DFT results

* HgIn₁₅O₂₄ (P2/c): r2SCAN (remark: the magnetic order is undecided) maximum magnetic moment on an individual atom 0.22 Bohr magnetons, magnetization 0.02 T, energy change from FM to the most stable non-FM ordering 0.0 meV per magnetic atom
* NdNiSnH (Pnma): r²SCAN+rVV10 (remark: 4f moments left out; the magnetic order is undecided) maximum magnetic moment on an individual atom 0.11 Bohr magnetons, magnetization 0.03 T, modulus of the electron spin polarization P(EF) 33 %, energy change from FM to the most stable non-FM ordering 1 meV per magnetic atom
* MnFe₃N₄ (P-43m): r2SCAN maximum magnetic moment on an individual atom 3.14 Bohr magnetons, magnetization 0.10 T, modulus of the electron spin polarization P(EF) 62 %, energy change from FM to the most stable non-FM ordering -241 meV per magnetic atom